{"compound": "jacobsite (Mn ferrite)", "method": "PBE", "unit cell volume [Å³]": 602.6, "number of formula units Z": 8}
{"compound": "tetragonal TiIr5P", "space_group": "P4/mmm, #123", "method": "mBEEF", "unit cell volume (Z = 1) [Å³]": 97.06}
{"compound": "Si7Ge", "space_group": "P-43m", "method": "PET-MAD-S 1.6 (machine-learned potential)", "unit cell volume [Å³]": 163.7, "number of atoms in the cell": 8}
{"compound": "monoclinic Sc5TiN6", "space_group": "C2/m, #12", "method": "r²SCAN", "unit cell volume (24 atoms) [Å³]": 263.0}
{"compound": "tetragonal CdAl2GeN4", "space_group": "I-42m, #121", "method": "r²SCAN", "unit cell volume [Å³]": 186.6, "number of formula units Z": 2}
{"compound": "orthorhombic BaCaNI", "space_group": "Pmm2, #25", "method": "PBEsol", "unit cell volume (4 atoms) [Å³]": 129.8, "volume per atom [Å³]": 32.46}
{"compound": "hexagonal Au3Cu", "space_group": "P6_3/mmc, #194", "method": "HSE06", "unit cell volume [Å³]": 130.5, "number of formula units Z": 2}
{"compound": "Ag20Au15Ga", "space_group": "Pmm2", "method": "r²SCAN", "unit cell volume [Å³]": 624.2, "number of atoms in the cell": 36, "volume per atom [Å³]": 17.34}
{"compound": "trigonal Zn2Sb(BO3)3", "space_group": "P-3c1, #165", "method": "r2SCAN+rVV10", "unit cell volume [Å³]": 289.5, "number of formula units Z": 2}
{"compound": "L21 ZrCo2Sn", "method": "r²SCAN", "unit cell volume [Å³]": 245.6, "number of atoms in the cell": 16, "volume per atom [Å³]": 15.35}
{"compound": "monoclinic Ag2TaPO6", "space_group": "C2/m, #12", "method": "PBEsol", "unit cell volume (Z = 4) [Å³]": 534.9}
{"compound": "SrLa2Te4", "space_group": "I-42d", "method": "r2SCAN+rVV10", "unit cell volume (28 atoms) [Å³]": 925.4}
{"compound": "YScAlN3", "space_group": "P3m1", "method": "AM05", "unit cell volume [Å³]": 67.80, "number of atoms in the cell": 6}
{"compound": "hexagonal MoSb", "space_group": "P-6m2, #187", "method": "PET-MAD-S 1.6 (machine-learned potential)", "unit cell volume (2 atoms) [Å³]": 39.31, "volume per atom [Å³]": 19.65}
{"compound": "tetragonal ruthenium monosulfide", "space_group": "P4/nmm, #129", "method": "r2SCAN+rVV10+SOC", "unit cell volume (Z = 2) [Å³]": 71.60, "volume per atom [Å³]": 17.90}
{"compound": "tetragonal W2Pt6Cu3Ag", "space_group": "I4mm, #107", "method": "EAM (force field)", "unit cell volume [Å³]": 348.3, "number of formula units Z": 2}
{"compound": "orthorhombic HfSe2S", "space_group": "Pnma, #62", "method": "r2SCAN+rVV10", "unit cell volume (16 atoms) [Å³]": 356.8}
{"compound": "La2Be2SiO7", "space_group": "P-421m", "method": "r²SCAN", "unit cell volume [Å³]": 283.0, "number of formula units Z": 2}
{"compound": "monoclinic Pb2U3S8", "space_group": "C2/m, #12", "method": "r2SCAN+rVV10", "unit cell volume [Å³]": 740.2, "number of atoms in the cell": 26}
{"compound": "tetragonal AgPt2Zn", "space_group": "I-4m2, #119", "method": "PBEsol", "unit cell volume [Å³]": 120.2, "number of atoms in the cell": 8}
{"compound": "antiperovskite Ti3AlC", "method": "PBE", "unit cell volume (5 atoms) [Å³]": 72.98, "volume per atom [Å³]": 14.60}
{"compound": "SmPd2Si2", "space_group": "I4/mmm", "method": "r²SCAN", "unit cell volume (10 atoms) [Å³]": 173.7, "volume per atom [Å³]": 17.37}
{"compound": "tetragonal ScSbSe", "space_group": "I4/mmm, #139", "method": "HISS", "unit cell volume (12 atoms) [Å³]": 272.9}
{"compound": "rhombohedral La2NiCuO6", "space_group": "R-3, #148", "method": "PBEsol", "unit cell volume (hexagonal axes) [Å³]": 333.2, "number of formula units Z": 3, "volume per atom [Å³]": 11.11}